FePd2Cu2 in C2/m by DFT (r2SCAN) => mean Bader charge (Fe) 0.71 e, mean Bader charge (Pd) -0.43 e, mean Bader charge (Cu) 0.08 e
Y3NiAl in #62 by DFT (r2SCAN) => mean Bader charge (Y) 1.02 e, mean Bader charge (Ni) -2.40 e, mean Bader charge (Al) -0.65 e
Sc2NiAg in #123 by DFT (r2SCAN) => mean Bader charge (Sc) 1.50 e, mean Bader charge (Ni) -1.70 e, mean Bader charge (Ag) -1.29 e
BaPtGa3 in #63 by DFT (r2SCAN) => mean Bader charge (Ba) 1.25 e, mean Bader charge (Pt) -1.29 e, mean Bader charge (Ga) 0.01 e